With DFT-LDA, we obtain for VZn2 (P6/mmm, no. 191) (remark: not the ground state; doubtful) a unit cell volume (3 atoms) of 38.87 Å³ and a volume per atom of 12.96 Å³. Calculations on HfZrTaNbSn2 (C2) with optPBE-vdW yield a unit-cell volume of 256.3 Å³ and a number of atoms in the cell of 12. With EAM (force field), we obtain for FeCoPt2Ni4 (C222, no. 21) a cell volume of 185.5 Å³ and a number of formula units Z of 2. Calculations on Zr6Zn23B (Fm-3m, no. 225) with r2SCAN meta-GGA yield a unit-cell volume (120 atoms) of 1808 Å³. Calculations on SmCr4Al8 (I4/mmm, no. 139) with DFT (PBE) yield a cell volume V of 407.9 Å³, a number of atoms in the cell of 26 and a volume per atom of 15.69 Å³. With MACE-MPA-0 (machine-learned potential), we obtain for Ta3HfO8 (Pmmm, no. 47) a cell volume V (12 atoms) of 126.6 Å³ and a volume per atom of 10.55 Å³. With HSE06 hybrid DFT, we obtain for C2A (Ima2, no. 46) a unit cell volume of 407.5 Å³ and a number of formula units Z of 4. Calculations on Co3Al2Si (P-3m1, no. 164) with PET-OMat-S (machine-learned potential) yield a volume of the unit cell of 67.48 Å³, a number of formula units Z of 1 and a volume per atom of 11.25 Å³. Calculations on NaSr2SiI (P4mm, no. 99) with DFT (PBEsol) yield a cell volume (Z = 1) of 210.0 Å³. Calculations on Mg4PtAgGe2 (P-6m2, no. 187) with PET-OMat-S (machine-learned potential) yield a cell volume (Z = 1) of 151.7 Å³. Calculations on Sr2Zn3O5 (Immm, no. 71) with r2SCAN meta-GGA yield a cell volume V (Z = 2) of 258.2 Å³. Calculations on CaF2 (Fm-3m) with WC yield a cell volume V (Z = 4) of 158.6 Å³. Calculations on Au2ZnGeTe4 (I-4, no. 82) with SCAN+rVV10 yield a cell volume V (Z = 2) of 458.3 Å³ and a volume per atom of 28.64 Å³. With r2SCAN+rVV10, we obtain for SiTe3 (Pna21) a conventional cell volume of 548.8 Å³, a number of atoms in the cell of 16 and a volume per atom of 34.30 Å³. With WC, we obtain for ordered Cs0.75K0.25 (Fm-3m, no. 225) (remark: doubtful: the pseudopotential, basis or grid may have caused an error) a conventional cell volume of 1220 Å³ and a number of atoms in the cell of 16. With r2SCAN meta-GGA, we obtain for Co5Pt4 (I4/mmm) a unit cell volume of 234.4 Å³, a number of formula units Z of 2 and a volume per atom of 13.02 Å³.